DFT results

[r2SCAN+U] Rh₁₅FeO₂₄ (Pc): net magnetic moment = 0.00 μB per formula unit
[DFT-PBEsol] OsK₂Cl₃Br₃ (Fmm2) (remark: another spin order may be lower): net magnetic moment = 2.00 μB per formula unit
[DFT-r2SCAN] Pt₃P₂ (P6/mmm): net magnetic moment = 0.00 μB per formula unit
[DFT-r2SCAN] Al₂GaY₅ (I4/mcm): net magnetic moment = 1.11 μB per formula unit
[DFT (LDA)] ruthenium triiodide (RuI₃) (C2/m): net magnetic moment = 0.00 μB per formula unit
[DFT-r2SCAN] FeYC (P4₂/mmc): net magnetic moment = 0.00 μB per formula unit
[r2SCAN+rVV10] Sr2ZrTiS6 (P21/c): net magnetic moment = 0.00 μB per formula unit
[DFT-r2SCAN] TiCr₂S₄ (C2/m) (remark: the magnetic order is undecided): net magnetic moment = 7.95 μB per formula unit
[r2SCAN+U] NiGeF₆ (P-31c): net magnetic moment = 0.00 μB per formula unit
[DFT-r2SCAN] Mn4Co4Ge7 (I4/mmm): net magnetic moment = 0.00 μB per formula unit
[DFT-r2SCAN] Mn₃CoSrO₈ (R-3m) (remark: another spin order may be lower): net magnetic moment = 12.00 μB per formula unit
[DFT-HSE06] ζ-dimanganese nitride (Pbcn) (remark: doubtful: it relaxed to a cell whose proportions differ from the given one's by over 8%; other calculations of this phase find no net moment): net magnetic moment = 9.0 μB per formula unit
[DFT-r2SCAN] Ca2ZnH6 (Fm-3m): net magnetic moment = 0.00 μB per formula unit
[DFT-PBEsol] AuAgPd₄Cr₂ (I4/mmm) (remark: another spin order may be lower): net magnetic moment = 6.65 μB per formula unit
[DFT-r2SCAN] GdB₆O₁₂H₃ (R3c): net magnetic moment = 7.00 μB per formula unit
[DFT-r2SCAN] Mn₁₂V₈C₅ (Pmmm) (remark: the magnetic order is undecided): net magnetic moment = 7.28 μB per formula unit
[r2SCAN+rVV10] Bi₂Pb₃Te₆ (R-3m): net magnetic moment = 0.00 μB per formula unit
[r2SCAN+rVV10] In₂PbSe₄ (Cccm): net magnetic moment = 0.00 μB per formula unit
[AM05] TaVPd2 (P4mm): net magnetic moment = 0.00 μB per formula unit
[DFT-r2SCAN] AgCuY₂ (P4/mmm): net magnetic moment = 0.00 μB per formula unit
[DFT-PBE] L10 FeNi: net magnetic moment = 3.36 μB per formula unit
[DFT-r2SCAN] Al₃Ag₂Y (P6/mmm): net magnetic moment = 0.00 μB per formula unit
[DFT-HSE06] Ga₅Sc₃O₁₂ (P2₁/m): net magnetic moment = 0.00 μB per formula unit
[DFT-r2SCAN] Al₁₂Pd₇Y₂ (P-6): net magnetic moment = 0.00 μB per formula unit
[DFT-PBE] Sn₂GaNb₅ (I4/mcm): net magnetic moment = 0.00 μB per formula unit
[r2SCAN+rVV10] BeB₁₂N₂ (R-3m): net magnetic moment = 0.00 μB per formula unit
[r2SCAN+rVV10] AlBePTe (Pmn2₁): net magnetic moment = 0.00 μB per formula unit
[rVV10] ErSBr (Pmmn) (remark: another spin order may be lower): net magnetic moment = 3.00 μB per formula unit
[DFT-r2SCAN] Pt₄AcCa (F-43m): net magnetic moment = 0.00 μB per formula unit
[r2SCAN+rVV10] Ge₂WSe₇ (C2): net magnetic moment = 0.00 μB per formula unit
[DFT-r2SCAN] GaNiTi (P-62m): net magnetic moment = 0.31 μB per formula unit
[DFT-r2SCAN] Mg3NBr (R3m): net magnetic moment = 0.00 μB per formula unit